Calculated properties

Q: What does DFT-LDA give for zinc-blende indium phosphide [F-43m, cubic]?
A: The volume of the unit cell (Z = 4) is 201.0 Å³.

Q: What does r2SCAN+D3(BJ) give for monoclinic NbTeS [P2/m, monoclinic]?
A: The volume of the unit cell (6 atoms) is 139.1 Å³.